HSE06 run on AsMg2Na4Sb3Zn2 [Fmm2] finished: volume of the unit cell (48 atoms) = 1275 Å³, volume per atom = 26.57 Å³
MACE-MPA-0+D3(BJ) (machine-learned potential) run on BiHfLiO6Ti [F-43m] finished: volume of the unit cell (40 atoms) = 501.9 Å³
MACE-MPA-0 (machine-learned potential) run on Sr-La-Ga compound SrLaGa8 [C2/m] finished: volume of the unit cell (20 atoms) = 425.6 Å³
r2SCAN run on Al2Mg3O8Si [Cm] finished: volume of the unit cell = 276.6 Å³, number of formula units Z = 2
LDA run on Li3P (lithium phosphide) [P6/mmm] finished: volume of the unit cell (4 atoms) = 76.77 Å³
r2SCAN+rVV10 run on LiSi7S [P-3m1] finished: volume of the unit cell = 349.7 Å³, number of atoms in the cell = 18
r2SCAN run on La6Mg23Sb (lanthanum magnesium antimonide) [Fm-3m] finished: volume of the unit cell = 3185 Å³, number of atoms in the cell = 120
PET-OMat-S (machine-learned potential) run on TiWSe5 (titanium tungsten selenide) [I4mm] finished: volume of the unit cell = 533.6 Å³, number of formula units Z = 2
r2SCAN run on bcc La finished: volume of the unit cell (2 atoms) = 77.09 Å³
MACE-MPA-0 (machine-learned potential) run on Ti-Pd-Cu-In compound TiPdCuIn [F-43m] finished: volume of the unit cell (16 atoms) = 258.2 Å³
r2SCAN+D4 run on I2SeTh2 [R-3m] finished: volume of the unit cell (hexagonal axes, 15 atoms) = 512.8 Å³, volume per atom = 34.19 Å³
r2SCAN run on Ba2SrO3 [Cmcm] finished: volume of the unit cell = 463.8 Å³, number of formula units Z = 4
PET-OMAD-S (machine-learned potential) run on Sc-Pt-Zn compound Sc2PtZn [Fm-3m] finished: volume of the unit cell = 278.9 Å³, number of formula units Z = 4
SCAN+rVV10 run on Ag-Rh-Al-Cu compound AgRhAl4Cu4 [P4/m] finished: volume of the unit cell (Z = 1) = 128.6 Å³
r2SCAN run on SrIrO4 [C2/c] finished: volume of the unit cell = 358.1 Å³, number of formula units Z = 4, volume per atom = 14.92 Å³
r2SCAN+rVV10 run on F2Mg3Mo2O8 [R-3m] finished: volume of the unit cell (hexagonal axes) = 672.3 Å³, number of formula units Z = 3